First-principles data

CaSn<sub>3</sub>F<sub>12</sub> (calcium tin fluoride) in #1; r2SCAN; ρ 3.86 g/cc; energy relative to competing phases 16 meV atom⁻¹; E<sub>coh</sub> 4.35 eV/atom